First-principles data

[r2SCAN+rVV10 shifted to the HSE06 gap] Tl₃TmSb₂Se₆ (C2/m, monoclinic): 589 nm refractive index for polarization 9° off the c-axis = 4.96, principal refractive index at 589 nm (axis close to the bc-plane normal) = 4.96, refractive index for 589 nm light polarised parallel to the b-axis = 5.07
[r2SCAN+rVV10 shifted to the HSE06 gap] BaAsS₂ (P2₁/c, monoclinic): 589 nm refractive index for polarization 9° off the c-axis = 2.78, principal refractive index at 589 nm (axis close to the bc-plane normal) = 2.96, refractive index for 589 nm light polarised parallel to the b-axis = 2.96
[r2SCAN+U shifted to the HSE06 gap] V5Sb(PO4)6 (P1): n (λ = 589 nm, E at 34° to b) = 1.61, real part of the refractive index at 589 nm with the electric field 47° off the a axis = 1.90, 589 nm refractive index for polarization 57° off the c-axis = 1.93
[r2SCAN+U shifted to the HSE06 gap] K2NiPd3F12 (P1): 589 nm refractive index for polarization 35° off the c-axis = 1.69, n (λ = 589 nm, E at 34° to b) = 1.78, n (λ = 589 nm, E at 56° to b) = 2.35
[r2SCAN+rVV10 shifted to the HSE06 gap] KPbBiBr₆ (P3̄1c, trigonal): ordinary index no at 589 nm (E ⊥ c) = 2.15, refractive index n in the crystallographic c direction at λ = 589 nm = 2.12
[DFT-PBEsol] V₇Si (I4/mmm, tetragonal): refractive index at a wavelength of 589 nm = 3.605, refractive index at a wavelength of 193 nm = 1.094
[r2SCAN shifted to the HSE06 gap] NaBO₂ (R3̄c, rhombohedral): ordinary index no at 589 nm (E ⊥ c) = 1.58, refractive index n in the crystallographic c direction at λ = 589 nm = 1.48 [expt.: refractive index 1.461 (at 589 nm, least principal value)]
[r2SCAN+rVV10 shifted to the HSE06 gap] hexagonal Cd(OH)₂: ordinary index no at 589 nm (E ⊥ c) = 1.82, refractive index n in the crystallographic c direction at λ = 589 nm = 1.71 [expt.: refractive index 1.802 (at 589 nm, in the basal plane), refractive index 1.7 (at 589 nm, along c)]
[r2SCAN shifted to the HSE06 gap] La₂MgPdO₆ (R3̄, rhombohedral): ordinary index no at 589 nm (E ⊥ c) = 2.38, refractive index n in the crystallographic c direction at λ = 589 nm = 2.31
[r2SCAN shifted to the HSE06 gap] Eu₂Si₅N₈ (Pmn2₁, orthorhombic): a-axis refractive index at 589 nm = 2.24, refractive index for 589 nm light polarised parallel to the b-axis = 2.16, refractive index n in the crystallographic c direction at λ = 589 nm = 2.32
[r2SCAN+rVV10 shifted to the HSE06 gap] C₈H₁₄ (P2₁/c, monoclinic): refractive index n in the crystallographic c direction at λ = 589 nm = 1.58, refractive index for 589 nm light polarised parallel to the b-axis = 1.62, refractive index along a* (λ = 589 nm) = 1.71
[r2SCAN+rVV10 shifted to the HSE06 gap] C₁₂H₁₄Cl₂ (P2₁/c, monoclinic): real part of the refractive index at 589 nm with the electric field 22° off the a axis = 1.62, 589 nm refractive index for polarization 32° off the c-axis = 2.03, refractive index for 589 nm light polarised parallel to the b-axis = 2.46
[r2SCAN shifted to the HSE06 gap] Ca2LaTaO6 (Pc): 589 nm refractive index for polarization 18° off the c-axis = 1.99, refractive index for 589 nm light polarised parallel to the b-axis = 2.01, real part of the refractive index at 589 nm with the electric field 16° off the a axis = 2.02
[r2SCAN+U shifted to the HSE06 gap] MnCr₂TeO₈ (Cmmm, orthorhombic): a-axis refractive index at 589 nm = 2.57, refractive index for 589 nm light polarised parallel to the b-axis = 2.44, refractive index n in the crystallographic c direction at λ = 589 nm = 2.64
[r2SCAN shifted to the HSE06 gap] NaV5Se8 (Cm): 589 nm refractive index for polarization 7° off the c-axis = 3.06, principal refractive index at 589 nm (axis close to the bc-plane normal) = 3.34, refractive index for 589 nm light polarised parallel to the b-axis = 3.29
[r2SCAN+rVV10 shifted to the HSE06 gap] (NH4)2C4N12 (C2/m): 589 nm refractive index for polarization 58° off the c-axis = 1.50, refractive index for 589 nm light polarised parallel to the b-axis = 1.83, real part of the refractive index at 589 nm with the electric field 18° off the a axis = 2.12